We ran BEEF-vdW on KLaCl4 [P4/mmm] and found that its cell volume V (Z = 1) is 182.2 Å³.

We ran SOGGA on Hf3Zr3VBi2 [P-62m] and found that its volume of the unit cell is 193.7 Å³ and its number of formula units Z is 1.

We ran rVV10 on Ni2Se [Cmcm] and found that its cell volume is 192.2 Å³ and its number of formula units Z is 4.

We ran r2SCAN+rVV10 on 2H-MoTe2 [P63/mmc] and found that its volume of the conventional unit cell (Z = 2) is 154.7 Å³.

We ran PBEsol on CoPtAl2 [P4/mmm] and found that its volume of the unit cell (4 atoms) is 51.45 Å³ and its volume per atom is 12.86 Å³.

When PbGe5P6 [Cm] is calculated with HSE06+D3(BJ), the volume of the unit cell (24 atoms) is 516.8 Å³.

When CsPb2Cl5 [I4/mcm] is calculated with PBEsol+D3, the unit cell volume (32 atoms) is 927.4 Å³.

When Sc2Os3Ge [R-3m] is calculated with r²SCAN, the volume of the unit cell (hexagonal axes) is 297.4 Å³ and the number of atoms in the cell is 18.

We ran PET-OMAD-S (machine-learned potential) on Sc2PdAg [Fm-3m] and found that its cell volume is 292.1 Å³, its number of atoms in the cell is 16 and its volume per atom is 18.26 Å³.

We ran revPBE on CaB3O3(OH)5·4H2O [P21/c] (remark: it relaxed far from the starting structure) and found that its cell volume is 1099 Å³ and its number of atoms in the cell is 116.

When HP3-SiS2 is calculated with r²SCAN, the conventional cell volume is 267.8 Å³ and the number of atoms in the cell is 12.

We ran r²SCAN on TaFe4 [I4/m] and found that its cell volume V (10 atoms) is 127.6 Å³.

When K3Mo5O15 [P4/mbm] is calculated with r2SCAN+U, the unit cell volume (Z = 2) is 586.5 Å³ and the volume per atom is 12.75 Å³.

When Ti3ZrC4 [P-6m2] is calculated with PET-MAD-S 1.6 (machine-learned potential), the unit cell volume is 86.33 Å³ and the number of formula units Z is 1.

When Ba4MgZnBi4 [I222] is calculated with PBEsol, the cell volume is 746.1 Å³ and the number of formula units Z is 2.

We ran vdW-DF3-opt1 on CsRbMg2Sb2 [P4mm] and found that its unit cell volume (6 atoms) is 204.6 Å³.

We ran PBE on HgZn7S8 [Pm] and found that its volume of the conventional unit cell is 335.5 Å³, its number of formula units Z is 1 and its volume per atom is 20.97 Å³.

We ran r²SCAN on Nb5Au4Si4 [I4/m] and found that its cell volume (Z = 2) is 425.1 Å³ and its volume per atom is 16.35 Å³.

When CsSnBr3 [P-1] is calculated with r²SCAN, the cell volume V (Z = 4) is 792.2 Å³ and the volume per atom is 39.61 Å³.

We ran r²SCAN on TaCoPd [C2/m] and found that its conventional cell volume (Z = 4) is 174.5 Å³ and its volume per atom is 14.54 Å³.

We ran r²SCAN on MgSn3 [Pm-3m] and found that its unit cell volume is 101.5 Å³, its number of formula units Z is 1 and its volume per atom is 25.37 Å³.

We ran r2SCAN+rVV10 on IrClF4 [P21] and found that its volume of the conventional unit cell (12 atoms) is 199.3 Å³.

When Ni3Ge [P63/mmc] is calculated with LDA, the unit cell volume is 84.83 Å³ and the number of formula units Z is 2.

When Hg2MgTe3 [I4/mmm] is calculated with r²SCAN, the unit cell volume is 335.2 Å³ and the number of atoms in the cell is 12.

We ran SCAN on La2O2(SO4) [C2/c] and found that its unit-cell volume (36 atoms) is 490.7 Å³.

When ScZrS [P4/nmm] is calculated with HSE06, the conventional cell volume (Z = 2) is 120.2 Å³.

When TiSb2O6 [P3] is calculated with r2SCAN+D4, the conventional cell volume is 118.3 Å³ and the number of atoms in the cell is 9.

We ran r²SCAN on BaNdCo2O5 [Pmmm] and found that its cell volume V (9 atoms) is 117.6 Å³.

We ran PET-OMAD-S (machine-learned potential) on Al3As2Sb [Cm] and found that its conventional cell volume (24 atoms) is 597.0 Å³.

When Fe2SSe [P4mm] is calculated with r2SCAN+D3(BJ), the volume of the conventional unit cell is 67.45 Å³, the number of formula units Z is 1 and the volume per atom is 16.86 Å³.

We ran r²SCAN on Ca4Ag3Bi [R-3m] and found that its unit cell volume (hexagonal axes, Z = 3) is 642.2 Å³.

When GaAl2N3 [Imm2] is calculated with MACE-MPA-0+D3(BJ) (machine-learned potential), the conventional cell volume (12 atoms) is 129.1 Å³ and the volume per atom is 10.76 Å³.